Simulation summary

Mn6FeGaN2 (Fm-3m), neutral Ga-on-Fe antisite, 40-atom cell by DFT (r2SCAN) → density of states within about 0.4 eV of the Fermi level 0.451 states/eV per atom, spin polarisation near the Fermi level -32.38 %, net spin moment of the cell 87.26 μB, largest spin moment on one atom 3.152 μB